Computed values

When IrLaPdSb2 (space group P4/nmm, no. 129) is calculated with DFT-r2SCAN, the energy above hull is 0.0 meV/atom, the cohesive energy is 4.97 eV/atom, the states at Fermi level is 0.37 per eV per atom, the unenhanced Sommerfeld coefficient is 4.35 mJ/(mol K²), the density is 10.09 g/cm³ and the formation energy with spin-orbit coupling is -0.906 eV/atom.

When Ca2LaN2 (space group R-3m, no. 166) is calculated with r2SCAN+rVV10, the energy above hull is 24 meV/atom, the cohesive energy is 4.82 eV/atom, the states at Fermi level is 0.16 per eV per atom, the unenhanced Sommerfeld coefficient is 1.85 mJ/(mol K²) and the density is 3.72 g/cm³.

We ran DFT-r2SCAN on Al3Ba5In2Sn (space group P-6m2, no. 187) and found that its energy above hull is 0.0 meV/atom, its cohesive energy is 3.17 eV/atom, its states at Fermi level is 0.36 per eV per atom, its unenhanced Sommerfeld coefficient is 9.3 mJ/(mol K²), its density is 4.97 g/cm³ and its formation energy with spin-orbit coupling is -0.537 eV/atom.

When Hf3MnSn2Zr3 (space group P-62m, no. 189) is calculated with DFT-r2SCAN, the energy above hull is 95 meV/atom, the cohesive energy is 5.40 eV/atom, the states at Fermi level is 0.80 per eV per atom, the unenhanced Sommerfeld coefficient is 17.01 mJ/(mol K²), the density is 9.50 g/cm³ and the formation energy with spin-orbit coupling is -0.303 eV/atom.

We ran DFT-r2SCAN on ordered In0.5Ga0.5Sn3 (space group P4/mmm, no. 123) and found that its energy above hull is 211 meV/atom, its cohesive energy is 2.89 eV/atom, its states at Fermi level is 0.49 per eV per atom, its unenhanced Sommerfeld coefficient is 4.68 mJ/(mol K²), its density is 7.13 g/cm³ and its formation energy with spin-orbit coupling is 0.215 eV/atom.

We ran DFT-r2SCAN on ordered TiGe0.5Si1.5 (space group Pmmn, no. 59) and found that its energy above hull is 38 meV/atom, its cohesive energy is 5.04 eV/atom, its states at Fermi level is 0.22 per eV per atom, its unenhanced Sommerfeld coefficient is 1.53 mJ/(mol K²) and its density is 4.77 g/cm³.

We ran DFT-r2SCAN on CuSe5Y6 (space group C2/m, no. 12) and found that its energy above hull is 0.0 meV/atom, its cohesive energy is 5.20 eV/atom, its states at Fermi level is 0.31 per eV per atom, its unenhanced Sommerfeld coefficient is 8.6 mJ/(mol K²) and its density is 5.70 g/cm³.

We ran r2SCAN+rVV10 on Br8IrLi2Pb (space group P2/m, no. 10) and found that its energy above hull is 40 meV/atom, its cohesive energy is 3.08 eV/atom, its states at Fermi level is 0.42 per eV per atom, its unenhanced Sommerfeld coefficient is 11.9 mJ/(mol K²), its density is 5.47 g/cm³ and its formation energy with spin-orbit coupling is -0.915 eV/atom.

When BaInSr (space group I4mm, no. 107) is calculated with DFT-r2SCAN, the energy above hull is 37 meV/atom, the cohesive energy is 2.47 eV/atom, the states at Fermi level is 0.58 per eV per atom, the unenhanced Sommerfeld coefficient is 4.11 mJ/(mol K²) and the density is 4.23 g/cm³.

We ran DFT-r2SCAN on Mg3PtZn (space group Pmmn, no. 59) and found that its energy above hull is 70 meV/atom, its cohesive energy is 2.92 eV/atom, its states at Fermi level is 0.39 per eV per atom, its unenhanced Sommerfeld coefficient is 4.65 mJ/(mol K²), its density is 6.01 g/cm³ and its formation energy with spin-orbit coupling is -0.449 eV/atom.

We ran DFT-r2SCAN on Ni2PdSn (space group Fm-3m, no. 225) and found that its energy above hull is 87 meV/atom, its cohesive energy is 4.34 eV/atom, its states at Fermi level is 0.55 per eV per atom, its unenhanced Sommerfeld coefficient is 5.24 mJ/(mol K²), its density is 10.35 g/cm³ and its formation energy with spin-orbit coupling is -0.175 eV/atom.

We ran DFT-r2SCAN on CoNiPtRh (space group I-4m2, no. 119) and found that its energy above hull is 0.0 meV/atom, its cohesive energy is 5.22 eV/atom, its states at Fermi level is 0.69 per eV per atom, its unenhanced Sommerfeld coefficient is 6.52 mJ/(mol K²), its density is 13.34 g/cm³ and its formation energy with spin-orbit coupling is -0.093 eV/atom.

When B2GaRu5V2 (space group P4/mbm, no. 127) is calculated with DFT-r2SCAN, the energy above hull is 65 meV/atom, the cohesive energy is 6.02 eV/atom, the states at Fermi level is 0.46 per eV per atom, the unenhanced Sommerfeld coefficient is 10.8 mJ/(mol K²) and the density is 9.59 g/cm³.

We ran DFT-r2SCAN on Ag3Al4Ga (space group Pmn21, no. 31) and found that its energy above hull is 106 meV/atom, its cohesive energy is 3.15 eV/atom, its states at Fermi level is 0.33 per eV per atom, its unenhanced Sommerfeld coefficient is 6.24 mJ/(mol K²) and its density is 5.98 g/cm³.

We ran DFT-r2SCAN on BaCo2Ga2 (space group Fddd) and found that its energy above hull is 248 meV/atom, its cohesive energy is 3.53 eV/atom, its states at Fermi level is 0.20 per eV per atom, its unenhanced Sommerfeld coefficient is 2.30 mJ/(mol K²) and its density is 6.51 g/cm³.

We ran DFT-r2SCAN on Ca2CrMnN4 (space group Pmmn, no. 59) and found that its energy above hull is 81 meV/atom, its cohesive energy is 4.69 eV/atom, its states at Fermi level is 0.05 per eV per atom, its unenhanced Sommerfeld coefficient is 0.96 mJ/(mol K²) and its density is 3.80 g/cm³.

We ran DFT-r2SCAN on Al9Au4Y11 (space group Cmmm, no. 65) and found that its energy above hull is 54 meV/atom, its cohesive energy is 4.42 eV/atom, its states at Fermi level is 0.53 per eV per atom, its unenhanced Sommerfeld coefficient is 30.0 mJ/(mol K²), its density is 6.01 g/cm³ and its formation energy with spin-orbit coupling is -0.630 eV/atom.

When MoNb6Ru (space group I4/mmm, no. 139) is calculated with DFT-r2SCAN, the energy above hull is 0.0 meV/atom, the cohesive energy is 6.49 eV/atom, the states at Fermi level is 0.60 per eV per atom, the unenhanced Sommerfeld coefficient is 11.28 mJ/(mol K²) and the density is 9.18 g/cm³.

We ran DFT-r2SCAN on BaGa6Y2 (space group P6/mmm, no. 191) and found that its energy above hull is 81 meV/atom, its cohesive energy is 3.66 eV/atom, its states at Fermi level is 0.47 per eV per atom, its unenhanced Sommerfeld coefficient is 9.99 mJ/(mol K²) and its density is 5.81 g/cm³.

We ran DFT-r2SCAN on Er5Tl3 (space group I4/mcm, no. 140) (remark: 4f levels left out) and found that its energy above hull is 27 meV/atom, its states at Fermi level is 0.43 per eV per atom, its unenhanced Sommerfeld coefficient is 8.16 mJ/(mol K²), its density is 10.83 g/cm³ and its formation energy with spin-orbit coupling is -0.453 eV/atom.

When GaPdRh (space group I4mm, no. 107) is calculated with DFT-r2SCAN, the energy above hull is 83 meV/atom, the cohesive energy is 4.61 eV/atom, the states at Fermi level is 0.50 per eV per atom, the unenhanced Sommerfeld coefficient is 3.54 mJ/(mol K²) and the density is 10.94 g/cm³.

When Ag2Sc13 (space group P-1, no. 2) is calculated with DFT-r2SCAN, the energy above hull is 69 meV/atom, the cohesive energy is 3.88 eV/atom, the states at Fermi level is 1.10 per eV per atom, the unenhanced Sommerfeld coefficient is 38.7 mJ/(mol K²) and the density is 3.75 g/cm³.

We ran DFT-r2SCAN on AgAu2Sn4 (space group C2/m, no. 12) and found that its energy above hull is 42 meV/atom, its cohesive energy is 3.29 eV/atom, its states at Fermi level is 0.35 per eV per atom, its unenhanced Sommerfeld coefficient is 5.74 mJ/(mol K²), its density is 9.57 g/cm³ and its formation energy with spin-orbit coupling is -0.049 eV/atom.

When AuGeSr2 (space group P21/m, no. 11) is calculated with DFT-r2SCAN, the energy above hull is 58 meV/atom, the cohesive energy is 3.44 eV/atom, the states at Fermi level is 0.54 per eV per atom, the unenhanced Sommerfeld coefficient is 5.12 mJ/(mol K²), the density is 6.26 g/cm³ and the formation energy with spin-orbit coupling is -0.719 eV/atom.